Simulation summary

| compound | symmetry | theory | energy separation between the two highest valence bands [eV] |
|---|---|---|---|
| Sn2OF5 | C2/m | DFT-r2SCAN | 1.76 |
| C12H6Cl2N4O5 | P-1 | r2SCAN+rVV10 | 0.02 |
| C8H16N2O4 | P21 | r2SCAN+rVV10 | 0.00 |
| LiB2PO6 | C2/c | DFT-r2SCAN | 0.40 |
| C4H6AuClN2 | P-1 | r2SCAN+rVV10 | 0.65 |
| Ba2BiInTe5 | Cmc21 | r2SCAN+rVV10 | 0.05 |
| Tl2CaCl3F | Immm | r2SCAN+rVV10 | 0.13 |
| AcPtI | P-3m1 | r2SCAN+rVV10 | 0.78 |
| C2H8NO2P | P21/c | r2SCAN+rVV10 | 0.01 |
| Rb2SeF6 | P-3m1 | DFT-r2SCAN | 2.21 |
| ordered KCd0.5Zn0.5F3 | Fm-3m | DFT-r2SCAN | 0.00 |
| Sr2CuGaO3S | P4/nmm | DFT-r2SCAN | 0.00 |